Computed values

compound & space group & case & functional & remark & result & measured \\
\hline
Ir7Ni & Fm-3m & -1.5% uniaxial strain along [110] & PBEsol+DMFT & - & Sommerfeld parameter γ 37.280 mJ/(mol K²) & - \\
AgIrCl2F4 & C2/m & - & r²SCAN & - & phonon contribution to the entropy (T = 50 K) 41.6 J/(mol K); phonon contribution to the entropy (T = 100 K) 96.0 J/(mol K); phonon contribution to the entropy (T = 200 K) 185.6 J/(mol K); phonon contribution to the entropy (T = 298 K) 251.2 J/(mol K); phonon contribution to the entropy (T = 600 K) 380.0 J/(mol K); phonon contribution to the entropy (T = 1000 K) 479.2 J/(mol K) & - \\
Ag$_3$Cl$_8$Pd & R$\bar{3}$m & - & r2SCAN+rVV10 & - & hull distance 42 meV per atom; E$_{coh}$ per atom 2.64 eV/atom; DOS(E$_F$) 0.62 per eV per atom; band-structure Sommerfeld coefficient γ$_{band}$ 17.6 mJ/(mol K²); volumetric mass density 4.12 g/cm3 & - \\
Nb$_2$TaW & F$\bar{4}$3m & - & r²SCAN & - & hull distance 20 meV per atom; E$_{coh}$ per atom 7.23 eV/atom; DOS(E$_F$) 1.03 per eV per atom; band-structure Sommerfeld coefficient γ$_{band}$ 9.72 mJ/(mol K²); volumetric mass density 13.17 g/cm3; E$_{form}$ (SOC) -0.028 eV/atom & - \\
PuCdPN & R-3m & - & r²SCAN & - & hull distance 121 meV per atom; E$_{coh}$ per atom 4.00 eV/atom; DOS(E$_F$) 0.18 per eV per atom; band-structure Sommerfeld coefficient γ$_{band}$ 1.64 mJ/(mol K²); volumetric mass density 8.96 g/cm3; E$_{form}$ (SOC) -0.906 eV/atom & - \\
CuScSe$_3$Sr & Cmcm & - & r²SCAN & - & isochoric molar heat capacity at 50 K 55.2 J/(mol K); isochoric molar heat capacity at 100 K 107.4 J/(mol K); isochoric molar heat capacity at 200 K 136.8 J/(mol K); isochoric molar heat capacity at 298 K 143.4 J/(mol K); isochoric molar heat capacity at 600 K 148.2 J/(mol K); isochoric molar heat capacity at 1000 K 148.8 J/(mol K) & - \\
Sc3CrRu4 & P4/mmm & - & r²SCAN & - & hull distance 46 meV per atom; E$_{coh}$ per atom 5.48 eV/atom; DOS(E$_F$) 0.65 per eV per atom; band-structure Sommerfeld coefficient γ$_{band}$ 12.32 mJ/(mol K²); volumetric mass density 7.94 g/cm3 & - \\
Au$_2$Nb & P6/mmm & - & PBEsol+DMFT & - & Sommerfeld parameter γ 2.385 mJ/(mol K²) & - \\
As$_4$Ca$_4$Hf & P2$_1$2$_1$2$_1$ & - & PET-MAD, harmonic, at constant volume, on a structure that the potential relaxed and DFT didn't & - & constant-volume heat capacity C$_V$ at 298 K (MLIP, harmonic approximation) 213.3 J/(mol K) & - \\
Al$_2$La$_4$O$_9$ & P2$_1$/c & - & r²SCAN & - & isochoric molar heat capacity at 50 K 54 J/(mol K); isochoric molar heat capacity at 100 K 136 J/(mol K); isochoric molar heat capacity at 200 K 240 J/(mol K); isochoric molar heat capacity at 298 K 292 J/(mol K); isochoric molar heat capacity at 600 K 348 J/(mol K); isochoric molar heat capacity at 1000 K 364 J/(mol K) & - \\
Au$_2$BaSe$_4$Si & C222$_1$ & - & a learned potential, harmonic, at constant volume, without any electrons' part, on a structure that the potential relaxed and DFT didn't & - & constant-volume heat capacity C$_V$ at 298 K (MLIP, harmonic approximation) 187.2 J/(mol K) & - \\
La8SnSb5 & I-4 & - & r2SCAN+rVV10 & - & hull distance 1 meV per atom; E$_{coh}$ per atom 4.93 eV/atom; DOS(E$_F$) 1.09 per eV per atom; band-structure Sommerfeld coefficient γ$_{band}$ 35.8 mJ/(mol K²); volumetric mass density 6.70 g/cm3; E$_{form}$ (SOC) -1.274 eV/atom & - \\
ordered MgSe$_{0.2}$S$_{0.8}$ & I4/mmm & - & r²SCAN & - & phonon contribution to the entropy (T = 50 K) 2.4 J/(mol K); phonon contribution to the entropy (T = 100 K) 13.2 J/(mol K); phonon contribution to the entropy (T = 200 K) 36.6 J/(mol K); phonon contribution to the entropy (T = 298 K) 53.8 J/(mol K); phonon contribution to the entropy (T = 600 K) 87.0 J/(mol K); phonon contribution to the entropy (T = 1000 K) 112.0 J/(mol K) & - \\
TiAu2Zn & P4/mmm & - & PBEsol+DMFT & - & Sommerfeld parameter γ 11.008 mJ/(mol K²) & - \\
L10 CoPt & P4/mmm & - & PBEsol+DMFT & - & Sommerfeld parameter γ 36.74 mJ/(mol K²) & - \\
CuCm$_2$O$_4$ & I4/mmm & - & r2SCAN+U & - & hull distance 0.0 meV per atom; DOS(E$_F$) 0.14 per eV per atom; band-structure Sommerfeld coefficient γ$_{band}$ 0.41 ×10⁻⁴ k_B/K per atom; volumetric mass density 11.04 g/cm3; total magnetic moment 0.00 μB per formula unit; E$_{form}$ (SOC) -2.783 eV/atom & - \\
Au$_2$GaNa & Pnma & element: Na & PBEsol, harmonic & - & PBEsol first phonon gap edge ratio (upper/lower, 1 if gapless) 1; zero-point vibrational energy calculated with PBEsol 21.5 meV per atom; phonon entropy at 298 K calculated with the PBEsol functional 178.4 J/(mol K); PBEsol sodium phonon band center 159 cm^-1; PBEsol average force constant of sodium 36 N/m & - \\
Ba$_5$O$_{11}$Ru$_2$ & C2/c & - & r²SCAN & - & isochoric molar heat capacity at 50 K 106 J/(mol K); isochoric molar heat capacity at 100 K 209 J/(mol K); isochoric molar heat capacity at 200 K 320 J/(mol K); isochoric molar heat capacity at 298 K 373 J/(mol K); isochoric molar heat capacity at 600 K 425 J/(mol K); isochoric molar heat capacity at 1000 K 439 J/(mol K) & - \\
Sn$_4$Sr$_3$ & Immm & - & r²SCAN & - & hull distance 64 meV per atom; E$_{coh}$ per atom 3.28 eV/atom; DOS(E$_F$) 0.42 per eV per atom; band-structure Sommerfeld coefficient γ$_{band}$ 6.93 mJ/(mol K²); volumetric mass density 5.09 g/cm3; E$_{form}$ (SOC) -0.651 eV/atom & - \\
CuInSe$_2$TeZr & Cmcm & - & r2SCAN+rVV10 & - & hull distance 109 meV per atom; E$_{coh}$ per atom 4.27 eV/atom; DOS(E$_F$) 0.03 per eV per atom; band-structure Sommerfeld coefficient γ$_{band}$ 0.36 mJ/(mol K²); volumetric mass density 6.17 g/cm3; E$_{form}$ (SOC) -0.816 eV/atom & - \\
CFLaN$_2$ & Cmcm & - & r²SCAN & - & isochoric molar heat capacity at 50 K 16.0 J/(mol K); isochoric molar heat capacity at 100 K 46.0 J/(mol K); isochoric molar heat capacity at 200 K 77.5 J/(mol K); isochoric molar heat capacity at 298 K 91.0 J/(mol K); isochoric molar heat capacity at 600 K 108.0 J/(mol K); isochoric molar heat capacity at 1000 K 116.5 J/(mol K) & - \\
a-Si$_{30.3}$Zr$_{5.9}$B$_{3.2}$O$_{27.3}$N$_{33.3}$ & - & - & r2SCAN+rVV10 & a learned potential made the glass & lattice vibrational entropy at room temperature 1.49 k_B per atom; zero-point vibrational energy (ZPVE) 104 meV per atom & - \\
ordered InSn$_{0.5}$Si$_{0.5}$P$_2$ & Fmm2 & - & r²SCAN & - & isochoric molar heat capacity at 50 K 27.2 J/(mol K); isochoric molar heat capacity at 100 K 51.6 J/(mol K); isochoric molar heat capacity at 200 K 78.8 J/(mol K); isochoric molar heat capacity at 298 K 88.8 J/(mol K); isochoric molar heat capacity at 600 K 96.8 J/(mol K); isochoric molar heat capacity at 1000 K 98.8 J/(mol K) & - \\
AsIrY$_2$ & Amm2 & - & r²SCAN & - & hull distance 115 meV per atom; E$_{coh}$ per atom 5.78 eV/atom; DOS(E$_F$) 0.26 per eV per atom; band-structure Sommerfeld coefficient γ$_{band}$ 2.44 mJ/(mol K²); volumetric mass density 8.42 g/cm3; E$_{form}$ (SOC) -1.208 eV/atom & - \\
alpha-cristobalite SiO2 & P41212 & - & GGA-PBEsol & - & α$_V$/3 (300 K) 29.50 10⁻⁶/K; linear thermal expansion coefficient perpendicular to the c axis at room temperature 21.40 10⁻⁶/K; c-axis coefficient of thermal expansion (CTE) at room temperature 45.70 10⁻⁶/K; heat-capacity-weighted average of the mode Grüneisen parameters at room temperature 0.655; isobaric heat capacity C$_p$ at room temperature 46.17 J/(mol K); S(298.15 K) 47.61 J/(mol K) & linear thermal expansion coefficient 12.5 10⁻⁶/K (α-cristobalite, 293 to 373 K), linear thermal expansion coefficient 52.7 10⁻⁶/K (low cristobalite, along c, 301 to 491 K), heat capacity 44.953 J/(mol K) (low cristobalite, 298.15 K), standard entropy 42.7 J/(mol K) (α-cristobalite, 298 K); SiO2 (quartz, P3121): Grüneisen parameter 0.71 (298 K) \\
MgSb2SiTe6 & P-3 & - & PET-MAD, harmonic, at constant volume, on a structure that the potential relaxed and DFT didn't & - & constant-volume heat capacity C$_V$ at 298 K (MLIP, harmonic approximation) 239 J/(mol K) & - \\
AgBa$_2$Pt$_4$Sb$_3$ & P$\bar{4}$m2 & - & r²SCAN & - & hull distance 0.0 meV per atom; E$_{coh}$ per atom 4.54 eV/atom; DOS(E$_F$) 0.41 per eV per atom; band-structure Sommerfeld coefficient γ$_{band}$ 9.7 mJ/(mol K²); volumetric mass density 10.66 g/cm3; E$_{form}$ (SOC) -0.772 eV/atom & - \\
TiNiZn2 & I4/mmm & - & r²SCAN & - & hull distance 29 meV per atom; E$_{coh}$ per atom 3.37 eV/atom; DOS(E$_F$) 0.45 per eV per atom; band-structure Sommerfeld coefficient γ$_{band}$ 4.28 mJ/(mol K²); volumetric mass density 7.35 g/cm3 & - \\
amorphous Hf40Si34Al26 oxynitride with 50% N & - & - & r2SCAN+rVV10 & a learned potential made the glass & lattice vibrational entropy at room temperature 1.88 k_B per atom; zero-point vibrational energy (ZPVE) 87.8 meV per atom & - \\
Pd3In8Ga & Pm-3m & - & r²SCAN & - & hull distance 0.0 meV per atom; E$_{coh}$ per atom 3.24 eV/atom; DOS(E$_F$) 0.36 per eV per atom; band-structure Sommerfeld coefficient γ$_{band}$ 10.1 mJ/(mol K²); volumetric mass density 8.11 g/cm3 & - \\
MgO & Cmc21 & - & GGA-PBEsol & - & α$_V$/3 (300 K) 4.551 10⁻⁶/K; heat-capacity-weighted average of the mode Grüneisen parameters at room temperature 0.562; isobaric heat capacity C$_p$ at room temperature 36.56 J/(mol K); S(298.15 K) 30.08 J/(mol K) & MgO (Fm-3m): linear thermal expansion coefficient 14 10⁻⁶/K (ceramic, average), Grüneisen parameter 1.59 (298 K), heat capacity 37.15 J/(mol K) (single crystal, 298 K, macrocrystal); MgO (periclase, Fm-3m): standard entropy 26.94 J/(mol K) (298 K) \\
AgBaZn$_2$ & Pmmn & - & r²SCAN & - & hull distance 70 meV per atom; E$_{coh}$ per atom 2.16 eV/atom; DOS(E$_F$) 0.51 per eV per atom; band-structure Sommerfeld coefficient γ$_{band}$ 4.84 mJ/(mol K²); volumetric mass density 6.11 g/cm3 & - \\